- Mo–Si glass (50 at.% Mo and 50 at.% Si): r2SCAN (remark: a learned potential made the glass) density of states at the Fermi level 0.51 per eV per atom, bare Sommerfeld coefficient 1.4 ×10⁻⁴ k_B/K per atom
- W2Fe3Si [P63/mmc]: r2SCAN energy above the convex hull 0.0 meV per atom, cohesion energy 5.92 eV/atom, density of states at the Fermi level 0.51 per eV per atom, γ_bare 7.20 mJ/(mol K²), density 12.33 g/cm^3, formation energy per atom including spin-orbit coupling -0.143 eV/atom
- CdAs2 (cadmium diarsenide) [I4122], at 1.5 GPa: PBEsol lowest zone-center optical phonon frequency (negative if imaginary) 48.17 cm^-1, average linear thermal expansion coefficient at 300 K 5.289 ppm/°C, thermodynamic Grüneisen parameter γth at 300 K 0.489, Cp at 300 K 71.40 J/(mol K), entropy at 298.15 K 119.04 J/(mol K)
- AuPd3 [I4/mmm], on the lattice of AuCu3: PBEsol+DMFT electronic specific heat coefficient Cel/T 12.184 mJ/(mol K²)
- Ti3Mn2Ag [P4/mmm]: r2SCAN energy above the convex hull 21 meV per atom, cohesion energy 3.98 eV/atom, density of states at the Fermi level 0.55 per eV per atom, γ_bare 7.80 mJ/(mol K²), density 6.92 g/cm^3
- Na2ScZrS4 [P2/m]: r2SCAN energy above the convex hull 14 meV per atom, cohesion energy 4.83 eV/atom, density of states at the Fermi level 0.33 per eV per atom, γ_bare 6.16 mJ/(mol K²), density 3.23 g/cm^3
- PdAu6Sn [I4/mmm]: PBEsol+DMFT electronic specific heat coefficient Cel/T 4.952 mJ/(mol K²)
- La2RuZnC [P4/mmm]: r2SCAN energy above the convex hull 65 meV per atom, cohesion energy 4.97 eV/atom, density of states at the Fermi level 0.45 per eV per atom, γ_bare 5.25 mJ/(mol K²), density 6.83 g/cm^3